{"formula": "InMg2SbO6", "sg": "R3", "xc": "revTPSS", "electron effective mass [electron masses]": 0.30}
{"formula": "LaLi2KCl6", "sg": "R3", "xc": "HSE06", "remark": "doubtful", "electron effective mass [electron masses]": 4.51}
{"formula": "SnCdCaO4", "sg": "Imma", "xc": "r²SCAN", "electron effective mass [electron masses]": 0.34}
{"formula": "tungsten trioxide", "sg": "P-421m", "xc": "r²SCAN", "electron effective mass [electron masses]": 1.20, "measured": "WO3 (P21/c): electron mass 0.9 m_e (298 K, approximate value)"}
{"formula": "stannous pyrophosphate", "sg": "P-1", "xc": "r2SCAN+rVV10", "electron effective mass [electron masses]": 0.95}
{"formula": "BaBeGeO4", "sg": "Cm", "xc": "r2SCAN+D3(BJ)-ATM", "electron effective mass [electron masses]": 0.47}
{"formula": "AlMgBF8", "sg": "Cm", "xc": "r2SCAN+D3(BJ)", "electron effective mass [electron masses]": 0.62}
{"formula": "CdRbPO4", "sg": "I-4", "xc": "r²SCAN", "electron effective mass [electron masses]": 0.54}
{"formula": "C15H10Cl2O", "sg": "P-1", "xc": "r2SCAN+rVV10", "electron effective mass [electron masses]": 4.90}
{"formula": "V2Cr4O9", "sg": "P-3c1", "xc": "r2SCAN+U", "electron effective mass [electron masses]": 9.70}
{"formula": "PbNaCsS2", "sg": "C2/m", "xc": "r2SCAN+rVV10", "electron effective mass [electron masses]": 0.92}
{"formula": "Cs4Sr3F10", "sg": "I4/mmm", "xc": "r²SCAN", "electron effective mass [electron masses]": 0.56}